First-principles data

## α-NaMnO2 in C2/m, at 600 K
r2SCAN+U results
cubic forces at classical thermal displacements percent of harmonic: 22
four phonon percent of heat carrying phonons scattering: 25
tunnelling percent of conductivity: 6

## Li3AlF6 in Pna21, at 300 K
DFT-r2SCAN results
cubic forces at classical thermal displacements percent of harmonic: 18
four phonon percent of heat carrying phonons scattering: 13
tunnelling percent of conductivity: 38

## CaNb2O3(PO4)2 in C2/c, at 600 K
DFT-r2SCAN results
cubic forces at classical thermal displacements percent of harmonic: 19
four phonon percent of heat carrying phonons scattering: 23
tunnelling percent of conductivity: 49

## C2H3K2O5P in P21/c, no. 14, at 300 K
r2SCAN+rVV10 results
cubic forces at classical thermal displacements percent of harmonic: 15

## Sc2TeO6 in P321, no. 150, at 600 K
DFT-r2SCAN results
cubic forces at classical thermal displacements percent of harmonic: 19
four phonon percent of heat carrying phonons scattering: 5
tunnelling percent of conductivity: 21

## D03 Ta3W in Fm-3m, no. 225, at 300 K
DFT-r2SCAN results
cubic forces at classical thermal displacements percent of harmonic: 9
four phonon percent of heat carrying phonons scattering: 15
tunnelling percent of conductivity: 0.00

## Ca3SnSe4 in P4/mmm, no. 123, at 300 K
r2SCAN+rVV10 results
cubic forces at classical thermal displacements percent of harmonic: 21
four phonon percent of heat carrying phonons scattering: 20
tunnelling percent of conductivity: 5

## CeH2CP2O6 in C2/m, at 600 K
r2SCAN+U results
cubic forces at classical thermal displacements percent of harmonic: 20

## Sr2FeAl3O8 in P21, no. 4, at 300 K
r2SCAN+U results
cubic forces at classical thermal displacements percent of harmonic: 16
four phonon percent of heat carrying phonons scattering: 11
tunnelling percent of conductivity: 22

## Co21Ge2B6 in Fm-3m, no. 225, at 600 K
DFT-r2SCAN results
cubic forces at classical thermal displacements percent of harmonic: 24
four phonon percent of heat carrying phonons scattering: 11
tunnelling percent of conductivity: 17

## luzonite-type Ga0.75Al0.25As, at 300 K
DFT-r2SCAN results
cubic forces at classical thermal displacements percent of harmonic: 16
four phonon percent of heat carrying phonons scattering: 10
tunnelling percent of conductivity: 1

## SnF4 in I41/a, no. 88, at 300 K
DFT-r2SCAN results
cubic forces at classical thermal displacements percent of harmonic: 15
four phonon percent of heat carrying phonons scattering: 6
tunnelling percent of conductivity: 9

## NiP2S6 in C2, no. 5, at 300 K
r2SCAN+rVV10 results
cubic forces at classical thermal displacements percent of harmonic: 16
four phonon percent of heat carrying phonons scattering: 5
tunnelling percent of conductivity: 1

## Zn2GaTaN4 in Pmn21, no. 31, at 300 K
DFT-r2SCAN results
cubic forces at classical thermal displacements percent of harmonic: 15
four phonon percent of heat carrying phonons scattering: 5
tunnelling percent of conductivity: 0.00

## MgGeF4 in C2, no. 5, at 300 K
r2SCAN+rVV10 results
cubic forces at classical thermal displacements percent of harmonic: 20
four phonon percent of heat carrying phonons scattering: 16
tunnelling percent of conductivity: 20

## ordered CuSiAs0.5P1.5 in C2, no. 5, at 600 K
DFT-r2SCAN results
cubic forces at classical thermal displacements percent of harmonic: 28
four phonon percent of heat carrying phonons scattering: 13
tunnelling percent of conductivity: 3